Formula & Symmetry & System & Theory & Remark & Result \\
\hline
Ti$_{6}$MnGe$_{2}$ & P$\bar{6}$2m & - & r2SCAN & - & mean Bader charge (Ti) 1.03 e; mean Bader charge (Mn) -2.32 e; mean Bader charge (Ge) -1.93 e \\
UCdBi2 & P4/mmm & - & r2SCAN+rVV10 & - & plasma frequency 4.10 eV; rms Fermi velocity 4.76 ×10⁵ m/s; lowest plasma frequency 3.58 eV; highest plasma frequency 4.34 eV \\
C$_{16}$H$_{11}$NO$_{2}$ & P$\bar{1}$ & - & r2SCAN+rVV10 & - & energy of formation -0.1 eV per atom \\
ZrPdZn & Cmcm & - & r2SCAN & - & reflectance (450 nm) 50 %; reflectance (550 nm) 48 %; reflectance (633 nm) 55 %; reflectance (650 nm) 55 % \\
HfCu6Al6 & Immm & - & r2SCAN & - & states at the Fermi level 0.30 per eV per atom \\
Ba$_{2}$CaB$_{2}$S$_{6}$ & C2/m & for T = 300 K & r2SCAN & - & median free path (heat carriers) 20 nm; median speed (heat carriers) 2.2 km/s; median lifetime (heat carriers) 7.8 ps \\
Ho$_{2}$RhGe$_{2}$ & C2/m & - & r2SCAN & - & unscreened plasma energy of free electrons 2.87 eV; least unscreened plasma energy over polarisations 2.28 eV; lowest plasmon 15.88 eV; sunlight absorbed by an opaque piece 51 %; daylight through a 10 nm film 32 %; width of hyperbolic range 0.00 eV \\
Cu$_{2}$MgO$_{4}$ & I4$_{1}$/a & Cu vacancy & r2SCAN with HSE06 band edges & further charges may be stable & unpaired electrons (charge +3) 0.00; unpaired electrons (charge +2) 1; unpaired electrons (charge -1) 0.00 \\
YZrZn & Cmcm & - & r2SCAN & - & mean interband ε2 from 800 to 2500 nm 34 \\
Tl3Mn2Cl2F5 & I4/mmm & - & r2SCAN+U+rVV10 & - & mean electron mass 0.58 electron masses \\
LaNi$_{2}$GaSi & P4/nmm & - & r2SCAN & - & width of hyperbolic range 0.00 eV; mean interband ε2 from 800 to 2500 nm 30 \\
MgZrCuAu & F-43m & - & r2SCAN & - & reflectance (450 nm) 39 %; reflectance (550 nm) 50 %; reflectance (633 nm) 46 %; reflectance (650 nm) 48 % \\